| crystal | space group | method | result |
|---|---|---|---|
| monoclinic Ba5 P1 Sb2 | C2/c | r²SCAN+rVV10 | elastic constant (C11) 39.4 GPa; elastic constant (C12) 20.5 GPa; elastic constant (C13) 16.3 GPa; elastic constant (C22) 34.7 GPa; elastic constant (C23) 21.7 GPa; elastic constant (C33) 56.3 GPa |
| monoclinic Y2Ga2Al3 intermetallic | C2/m | r2SCAN | elastic constant (C44) 74.5 GPa; elastic constant (C55) 46.1 GPa; elastic constant (C66) 60.9 GPa; elastic constant (C15) -1.7 GPa; elastic constant (C25) 3.3 GPa; elastic constant (C35) -12.0 GPa |
| tetragonal LuCr4Al8 intermetallic | I4/mmm | r2SCAN | elastic constant (C11) 236 GPa; elastic constant (C12) 30.3 GPa; elastic constant (C13) 41.6 GPa; elastic constant (C33) 190 GPa; elastic constant (C44) 87.6 GPa; elastic constant (C66) 74.9 GPa |
| triclinic CaCr2F12 (calcium chromium fluoride) | P-1 | r²SCAN+U+rVV10 | elastic constant (C44) 14.7 GPa; elastic constant (C55) 17.3 GPa; elastic constant (C66) 7.5 GPa; elastic constant (C14) -2.7 GPa; elastic constant (C15) 0.7 GPa; elastic constant (C16) -2.3 GPa |
| Hf2TiIn | P4/mmm | r2SCAN | elastic constant (C11) 135 GPa; elastic constant (C12) 64.3 GPa; elastic constant (C13) 91.5 GPa; elastic constant (C33) 145 GPa; elastic constant (C44) 84.6 GPa; elastic constant (C66) 68.5 GPa |
| monoclinic La3Au2In4 intermetallic | C2/m | r2SCAN | elastic constant (C44) 38.8 GPa; elastic constant (C55) 32.9 GPa; elastic constant (C66) 38.1 GPa; elastic constant (C15) -7.1 GPa; elastic constant (C25) -8.5 GPa; elastic constant (C35) -12.6 GPa |
| tetragonal Bi2 I1 O4 Tm1 | P4/mmm | r2SCAN | elastic constant (C11) 173 GPa; elastic constant (C12) 86.4 GPa; elastic constant (C13) 34.1 GPa; elastic constant (C33) 87.6 GPa; elastic constant (C44) 29.2 GPa; elastic constant (C66) 86.7 GPa |
| monoclinic Ca6 Se5 Te1 | C2/m | r²SCAN+rVV10 | elastic constant (C46) 10.1 GPa |
| NaSi | C2/c | r2SCAN | elastic constant (C11) 41.4 GPa; elastic constant (C12) 12.8 GPa; elastic constant (C13) 15.3 GPa; elastic constant (C22) 24.9 GPa; elastic constant (C23) 20.6 GPa; elastic constant (C33) 45.7 GPa |
| Ba2MgSnS5 | Cmc21 | r²SCAN+rVV10 and r²SCAN | elastic constant (C11) 93.3 GPa; elastic constant (C12) 29.6 GPa; elastic constant (C13) 29.8 GPa; elastic constant (C22) 47.3 GPa; elastic constant (C23) 32.0 GPa; elastic constant (C33) 69.8 GPa |
| monoclinic Ni3 S2 Se2 Sn1 | C2 | r2SCAN | elastic constant (C44) 36.4 GPa; elastic constant (C55) 16.1 GPa; elastic constant (C66) 30.5 GPa; elastic constant (C15) -9.6 GPa; elastic constant (C25) -2.2 GPa; elastic constant (C35) 5.1 GPa |
| tetragonal Hf4Mn intermetallic | I4/m | r2SCAN | elastic constant (C16) 31.3 GPa |
| monoclinic As2 Ge1 Ni8 | C2/m | r2SCAN | elastic constant (C11) 247 GPa; elastic constant (C12) 150 GPa; elastic constant (C13) 129 GPa; elastic constant (C22) 248 GPa; elastic constant (C23) 161 GPa; elastic constant (C33) 292 GPa |
| hexagonal Sc3Co2IrSn3 intermetallic | P-62m | r2SCAN | elastic constant (C11) 196 GPa; elastic constant (C12) 76.7 GPa; elastic constant (C13) 87.2 GPa; elastic constant (C33) 118 GPa; elastic constant (C44) 73.2 GPa |
| CaCr2O6 | C2/m | r²SCAN+U | elastic constant (C11) 42.8 GPa; elastic constant (C12) 8.0 GPa; elastic constant (C13) 27.1 GPa; elastic constant (C22) 175 GPa; elastic constant (C23) 40.5 GPa; elastic constant (C33) 60.0 GPa |
| LaAgAl6 | P4/mmm | r2SCAN | elastic constant (C11) 113 GPa; elastic constant (C12) 46.3 GPa; elastic constant (C13) 63.1 GPa; elastic constant (C33) 140 GPa; elastic constant (C44) 48.2 GPa; elastic constant (C66) 35.5 GPa |